Computed values

| crystal | space group | functional | remark | result |
|---|---|---|---|---|
| TiW$_{3}$ | C2/m, no. 12 | EAM (force field) | - | unit cell volume (Z = 4) 260.2 Å³; volume per atom 16.26 Å³ |
| W$_{2}$RuIr | I4/mmm, no. 139 | HSE06 | - | cell volume 117.2 Å³; number of formula units Z 2 |
| Zr$_{2}$ZnN | Cmcm, no. 63 | r²SCAN | - | conventional cell volume 249.4 Å³; number of formula units Z 4; volume per atom 15.59 Å³ |
| WTa$_{2}$VC$_{3}$ | R3m, no. 160 | SevenNet-0 (machine-learned potential) | - | cell volume (hexagonal axes, Z = 3) 245.5 Å³; volume per atom 11.69 Å³ |
| B19 NbPt | - | HSEsol | - | volume of the conventional unit cell 62.73 Å³; number of atoms in the cell 4; volume per atom 15.68 Å³ |
| K2FeIO6 | Fm-3m | r²SCAN+rVV10 | - | unit-cell volume 476.8 Å³; number of atoms in the cell 40; volume per atom 11.92 Å³ |
| Ba$_{2}$MgP$_{2}$ | Cmc2$_{1}$, no. 36 | PET-MAD-S 1.6 (machine-learned potential) | - | cell volume V (Z = 4) 612.3 Å³; volume per atom 30.61 Å³ |
| vanadyl molybdate (VMoO$_{5}$) | P4/n, no. 85 | PBEsol | doubtful | cell volume 190.2 Å³; number of formula units Z 2 |
| HfHgSe$_{2}$ | P3m1, no. 156 | PBEsol | - | unit cell volume (Z = 1) 108.5 Å³; volume per atom 27.12 Å³ |
| BaMo$_{3}$Te$_{3}$ | P6$_{3}$/m, no. 176 | r²SCAN+rVV10 | - | unit cell volume (Z = 2) 363.3 Å³ |
| platinum silicide (PtSi) | R-3m, no. 166 | r²SCAN | - | cell volume V (hexagonal axes, 12 atoms) 193.9 Å³; volume per atom 16.16 Å³ |
| LiSi$_{2}$ | P-3m1, no. 164 | PBE | - | cell volume (3 atoms) 55.36 Å³ |
| SnGe | P6$_{3}$/mmc, no. 194 | LDA | - | cell volume V 91.44 Å³; number of formula units Z 2 |
| Nb$_{5}$P$_{6}$ | P6$_{3}$/mcm, no. 193 | PET-OMat-S (machine-learned potential) | - | unit cell volume (Z = 2) 379.0 Å³ |
| NaTlBi$_{4}$ | Cmcm, no. 63 | r²SCAN+rVV10 | - | volume of the conventional unit cell 744.0 Å³; number of formula units Z 4 |
| CaBi | P6$_{3}$/mmc, no. 194 | r²SCAN+SOC | - | unit cell volume 138.8 Å³; number of formula units Z 2 |
| Zr$_{2}$TiNiIr$_{2}$Al$_{3}$ | Amm2, no. 38 | r²SCAN | - | volume of the conventional unit cell (Z = 2) 290.3 Å³ |
| ZnOs$_{2}$O$_{6}$ | P4$_{2}$/mnm, no. 136 | r²SCAN | - | volume of the conventional unit cell 194.9 Å³; number of atoms in the cell 18 |
| silver iodate (AgIO$_{3}$) | P2$_{1}$2$_{1}$2$_{1}$, no. 19 | PBEsol | - | volume of the unit cell 302.4 Å³; number of formula units Z 4; volume per atom 15.12 Å³ |
| Li$_{5}$AsO | Pnma, no. 62 | r²SCAN+rVV10 | - | unit cell volume (Z = 4) 339.1 Å³ |
| CaCoPtSi2 | I-4m2 | r²SCAN | - | volume of the unit cell 162.3 Å³; number of atoms in the cell 10 |
| bismuth sulfide bromide (BiSBr) | P4/nmm, no. 129 | r²SCAN+rVV10 | - | volume of the conventional unit cell (6 atoms) 181.2 Å³ |
| Cd$_{2}$Ga$_{2}$O$_{5}$ | R3m, no. 160 | r²SCAN | - | volume of the unit cell (hexagonal axes) 338.0 Å³; number of atoms in the cell 27 |
| PbZnS2 | R-3m | PBEsol | - | unit cell volume (hexagonal axes) 249.3 Å³; number of atoms in the cell 12 |
| silver aluminum disulfide (AgAlS$_{2}$) | P3m1, no. 156 | PBEsol | - | unit cell volume (4 atoms) 71.47 Å³; volume per atom 17.87 Å³ |
| FeNiAl$_{2}$ | P4/mmm, no. 123 | LDA | - | cell volume (4 atoms) 45.02 Å³; volume per atom 11.26 Å³ |
| ZrOSe | P4/nmm, no. 129 | PBEsol | - | unit-cell volume 87.77 Å³; number of formula units Z 2 |
| Ti$_{2}$Sn | P6$_{3}$/mmc, no. 194 | PBEsol | - | cell volume (6 atoms) 106.2 Å³; volume per atom 17.70 Å³ |
| Cu$_{4}$MoWSe$_{8}$ | I-4m2, no. 119 | r²SCAN+rVV10 | - | unit cell volume (28 atoms) 668.7 Å³ |
| Cs$_{2}$LiBiI$_{6}$ | P4/mmm, no. 123 | PBEsol | - | cell volume V (Z = 1) 442.2 Å³ |
| MgZrO3 | R3c | rigid-ion Morse (force field) | - | unit cell volume (hexagonal axes) 352.1 Å³; number of atoms in the cell 30 |
| Co2Al2Si | P-3m1 | LDA | - | unit-cell volume (Z = 1) 61.35 Å³; volume per atom 12.27 Å³ |